DFT results

When HfFe4Co (#216) is calculated with HSE06, the unit cell volume (Z = 4) is 336.5 Å³.

We ran PBE on Heusler Pd2HfIn and found that its unit cell volume (16 atoms) is 287.5 Å³ and its volume per atom is 17.97 Å³.

We ran SevenNet-l3i5 (machine-learned potential) on SrAu2BiF8 (#2) and found that its unit cell volume is 206.9 Å³, its number of atoms in the cell is 12 and its volume per atom is 17.25 Å³.

We ran PET-OMat-S (machine-learned potential) on MgCoF4 (Cmmm) and found that its unit cell volume (12 atoms) is 140.9 Å³ and its volume per atom is 11.74 Å³.

When HfVC (#31) is calculated with r²SCAN+SOC, the unit cell volume is 80.57 Å³ and the number of formula units Z is 2.

When alpha-PbO2-type SnO2 (#60) is calculated with rigid-ion Morse (force field), the unit cell volume is 142.2 Å³, the number of atoms in the cell is 12 and the volume per atom is 11.85 Å³.

When PbSbO2I (#63) is calculated with PBEsol, the unit cell volume (20 atoms) is 426.2 Å³ and the volume per atom is 21.31 Å³.

When BaCo2Sb2 (#69) is calculated with LDA (remark: doubtful), the unit cell volume (Z = 4) is 429.6 Å³.

We ran r2SCAN on Li2Hf2As3 (#166) and found that its unit cell volume (hexagonal axes, Z = 3) is 390.4 Å³.

We ran r²SCAN+rVV10 on RbSrInTe3 (#63) and found that its unit cell volume is 937.2 Å³ and its number of formula units Z is 4.

We ran LDA on HgSc2Se2Te2 (#5) and found that its unit cell volume (14 atoms) is 427.5 Å³.

When BaTiO (#63) is calculated with r2SCAN, the unit cell volume is 1563 Å³ and the number of atoms in the cell is 60.

We ran HSEsol on Cu3P2 (#115) and found that its unit cell volume is 67.33 Å³ and its number of formula units Z is 1.

We ran r²SCAN-L on LiYPtPb (#216) and found that its unit cell volume is 317.2 Å³ and its number of atoms in the cell is 16.

We ran r2SCAN on Sr2ZrPdO6 (#225) and found that its unit cell volume (Z = 4) is 522.2 Å³ and its volume per atom is 13.06 Å³.

We ran PET-OMAD-S+D3(BJ) (machine-learned potential) on AlAsS4 (#82) (remark: doubtful: it relaxed to a cell whose proportions differ from the given one's by over 8%) and found that its unit cell volume (Z = 2) is 254.0 Å³.

We ran PBE on Ag2YTe2F (#65) and found that its unit cell volume (12 atoms) is 319.3 Å³ and its volume per atom is 26.61 Å³.

We ran HSEsol on Ca21Bi8Br18 (#225) and found that its unit cell volume is 6450 Å³, its number of atoms in the cell is 188 and its volume per atom is 34.31 Å³.

We ran r2SCAN on Fe2Co3PtNi2 (#25) and found that its unit cell volume is 93.46 Å³ and its number of formula units Z is 1.

We ran PBEsol on Ca2Ag2MnNi7 (Pm) and found that its unit cell volume is 165.7 Å³ and its number of atoms in the cell is 12.

We ran rigid-ion Morse (force field) on SnSiO4 (#166) and found that its unit cell volume (hexagonal axes) is 810.8 Å³ and its number of atoms in the cell is 36.

We ran LDA on ScAuGe (#186) and found that its unit cell volume is 106.9 Å³ and its number of atoms in the cell is 6.

When VPtTe4 (#10) is calculated with PBE+D3(BJ), the unit cell volume (Z = 1) is 148.2 Å³.

We ran r2SCAN on Sr3AgZn3 (#12) and found that its unit cell volume (Z = 4) is 793.8 Å³.